DFT results

| Formula | Symmetry | System | experimental value | Theory | Remark | Result |
|---|---|---|---|---|---|---|
| Hf4Zr2CN5 | C2/m | C_N^0 center (site 3 of 3), 36-atom host supercell | - | DFT (PBEsol) | - | DOS within ~0.4 eV of E_F 0.272 states/eV per atom |
| CoFe3N4 | Amm2 | - | - | MS1 | - | DOS within ~0.4 eV of E_F 0.420 states/eV per atom |
| NbWMoS6 | P3m1 | Se_S center (site 1 of 6), substituted fraction x = 1/24 | - | HSE06+D3(BJ) | doubtful: the cell isn't fully relaxed | DOS within ~0.4 eV of E_F 0.203 states/eV per atom |
| Sn2Ge3 | C2/c | In substituting for Sn (next to 4 Ge), 1 in 12 | - | DFT (PBEsol) | - | DOS within ~0.4 eV of E_F 0.172 states/eV per atom |
| InNi8CuSn2 | P3m1 | - | - | mBEEF | - | DOS within ~0.4 eV of E_F 0.804 states/eV per atom |
| Ni2AgS4 | P2/m | - | - | rMS-RPBEl | - | DOS within ~0.4 eV of E_F 0.323 states/eV per atom |
| Ni4AgIn | F-43m | Au_Ag center, substituted fraction x = 1/4 | - | r²SCAN+SOC | not the ground state; doubtful | DOS within ~0.4 eV of E_F 0.997 states/eV per atom |
| TiSSe | Cmc21 | - | - | r²SCAN+D3(BJ)-ATM | - | DOS within ~0.4 eV of E_F 0.289 states/eV per atom |
| Mg6InSn | P4/mmm | - | - | r2SCAN meta-GGA | doubtful | DOS within ~0.4 eV of E_F 0.423 states/eV per atom |
| NbW4AlN6 | P3m1 | Mo_W center (site 4 of 4), 6.25% Mo doping | - | r2SCAN meta-GGA | doubtful: the cells may differ in a second way, such as a distortion that only some of them made, so their differences needn't come from the stated change | DOS within ~0.4 eV of E_F 0.546 states/eV per atom |
| KV2Cl6 | P-31m | - | - | DFT (PBEsol) | - | DOS within ~0.4 eV of E_F 0.634 states/eV per atom; spin polarization around the Fermi energy 100 %; highest spin moment of any atom 2.146 μB |
| Ba2Mg17 | R-3m | Ca_Ba center, substituted fraction x = 1/4 | - | HSE06 hybrid DFT | - | DOS within ~0.4 eV of E_F 0.447 states/eV per atom |
| La2FePdO6 | R-3 | - | - | r²SCAN+rVV10 | not the ground state | DOS within ~0.4 eV of E_F 0.182 states/eV per atom; spin polarization around the Fermi energy -96.85 %; highest spin moment of any atom 3.716 μB |
| Sc5Pd4Zn | P4/mmm | Sc_Zn^0 center, 40-atom host supercell | - | r²SCAN+SOC | - | DOS within ~0.4 eV of E_F 0.786 states/eV per atom |
| Zr3AlN | Cmcm | Pb_Zr center (14-fold site), 16.7% Pb doping | - | DFT (PBEsol) | - | DOS within ~0.4 eV of E_F 0.611 states/eV per atom |
| La8As3Se5 | R-3m | - | - | r2SCAN meta-GGA | - | DOS within ~0.4 eV of E_F 0.471 states/eV per atom |
| C15 ZrCo2 | Fd-3m | - | - | r²SCAN+rVV10 | - | DOS within ~0.4 eV of E_F 1.182 states/eV per atom |
| HfTaO4 | P4/nmm | at 5 GPa | - | r2SCAN meta-GGA | doubtful: the average over energy may be far from the value at the Fermi level itself, and can even change the other way | DOS within ~0.4 eV of E_F 0.648 states/eV per atom |
| SrCaIrAuIn4 | P1 | - | - | DFT-LDA | - | DOS within ~0.4 eV of E_F 0.462 states/eV per atom |
| Sc5Si2Te2 | Cmce | - | - | r²SCAN+SOC | - | DOS within ~0.4 eV of E_F 0.800 states/eV per atom |
| L12 Fe3Al | - | - | Fe3Al (D03, Fm-3m): ordered moment = 1.46 μB (for Fe, Fe1 site) | mBEEF | - | DOS within ~0.4 eV of E_F 0.459 states/eV per atom; spin polarization around the Fermi energy -48.32 %; highest spin moment of any atom 2.482 μB |
| UNiAs2 | P4/nmm | - | - | N12 | - | DOS within ~0.4 eV of E_F 1.487 states/eV per atom; highest spin moment of any atom 1.670 μB |
| GdLaN2 | R-3m | - | - | DFT (PBEsol) | - | DOS within ~0.4 eV of E_F 0.153 states/eV per atom; spin polarization around the Fermi energy 37.73 %; ω_max(Γ) of the simulation cell 493.5 cm⁻¹; highest spin moment of any atom 6.910 μB |
| Ir4SiGe | Pmn21 | on the lattice of Co4SiGe | - | AM05 | - | DOS within ~0.4 eV of E_F 0.356 states/eV per atom |